compound, space group, theory, result
Cu2Ag3Au4, C2/m, r²SCAN, average QTAIM charge of Cu 0.34 e; average QTAIM charge of Ag 0.16 e; average QTAIM charge of Au -0.29 e
K3CeAc3O8, "R-3m, no. 166", r²SCAN, average QTAIM charge of K 0.82 e; average QTAIM charge of Ce 2.26 e; average QTAIM charge of Ac 2.19 e; average QTAIM charge of O -1.41 e